Calculated properties

With PBEsol, we obtain for orthorhombic MoWTiHf<sub>2</sub>N<sub>5</sub> (Imm2, No. 44) a unit cell volume of 208.6 Å³, a number of atoms in the cell of 20 and a volume per atom of 10.43 Å³. Calculations on YOI (R-3m) with rVV10 yield a unit cell volume (hexagonal axes) of 430.1 Å³ and a number of formula units Z of 6. Calculations on Al$_3$Cu$_3$NbTa (#99) with PET-OMAD-S (machine-learned potential) yield a unit cell volume (8 atoms) of 115.8 Å³. Calculations on HfBa$_6$O$_8$ (#225) with SevenNet-0 (machine-learned potential) yield a unit cell volume of 1277 Å³, a number of atoms in the cell of 60 and a volume per atom of 21.28 Å³. With BEEF-vdW, we obtain for Cu$_3$Sr$_2$O$_5$ (#65) a unit cell volume of 278.2 Å³ and a number of formula units Z of 2. Calculations on Bi$_2$LaO$_4$I (#123) with MACE-MPA-0 (machine-learned potential) yield a unit cell volume of 159.5 Å³ and a number of formula units Z of 1. With r2SCAN, we obtain for Bi2Te2O7 (C2/m) a unit cell volume (Z = 2) of 370.4 Å³. Calculations on NiCuAg$_2$O$_4$ (#10) with r²SCAN+U yield a unit cell volume of 92.80 Å³, a number of atoms in the cell of 8 and a volume per atom of 11.60 Å³. Calculations on Ag$_2$Y$_3$ (#65) with PBEsol yield a unit cell volume (10 atoms) of 253.9 Å³ and a volume per atom of 25.39 Å³. With r2SCAN, we obtain for Ru$_2$ScGe$_2$ (#129) a unit cell volume of 170.0 Å³ and a number of formula units Z of 2. With r2SCAN, we obtain for Ga$_2$InAl$_3$Rb$_4$ (#44) a unit cell volume of 640.1 Å³ and a number of formula units Z of 2. With r²SCAN+rVV10, we obtain for PaRb$_3$Te$_4$ (#65) a unit cell volume (16 atoms) of 670.9 Å³. With PBEsol, we obtain for dhcp palladium a unit cell volume of 58.56 Å³, a number of atoms in the cell of 4 and a volume per atom of 14.64 Å³. Calculations on Sn$_2$Cr (#70) with r²SCAN+rVV10 yield a unit cell volume (48 atoms) of 899.7 Å³ and a volume per atom of 18.74 Å³. Calculations on RbNa2P (R-3m) with r2SCAN yield a unit cell volume (hexagonal axes, 12 atoms) of 351.5 Å³. With r2SCAN, we obtain for vanadium (V) (#223) a unit cell volume of 108.5 Å³ and a number of atoms in the cell of 8. With r2SCAN, we obtain for cubic nickel diphosphide (#205) a unit cell volume of 160.9 Å³ and a number of atoms in the cell of 12. Calculations on ScLiRb$_2$F$_6$ (#225) with PBEsol yield a unit cell volume of 570.1 Å³, a number of formula units Z of 4 and a volume per atom of 14.25 Å³. With r²SCAN+rVV10, we obtain for NiSc$_2$Si (#11) a unit cell volume (Z = 2) of 138.6 Å³. Calculations on orthorhombic inverse perovskite Ca$_3$SiO (#62) with PET-OMat-S (machine-learned potential) yield a unit cell volume of 423.1 Å³, a number of formula units Z of 4 and a volume per atom of 21.16 Å³. Calculations on Mn$_2$Mo$_3$TiB$_4$ (#38) with r2SCAN yield a unit cell volume of 213.0 Å³ and a number of formula units Z of 2. Calculations on TiHf$_2$Sc$_3$C$_4$ (#12) with r2SCAN yield a unit cell volume (40 atoms) of 595.6 Å³. Calculations on Cu$_2$TiMg (#225) with r2SCAN yield a unit cell volume of 230.2 Å³, a number of atoms in the cell of 16 and a volume per atom of 14.39 Å³. With r²SCAN+rVV10, we obtain for Au$_7$Rh (#225) a unit cell volume (32 atoms) of 535.7 Å³ and a volume per atom of 16.74 Å³.